Simulation summary

With DFT-PBE, we obtain for rock-salt LuS in Fm-3m, no. 225 (+1.5% biaxial strain in the (001) plane) a Drude plasma energy (along c) of 7.319 eV, a resistivity times mean free path, ρλ (mean over directions) of 9.446 10⁻¹⁶ Ω m², a resistivity times mean free path, ρλ (in the basal plane) of 9.610 10⁻¹⁶ Ω m² and a resistivity times mean free path, ρλ (along c) of 9.134 10⁻¹⁶ Ω m².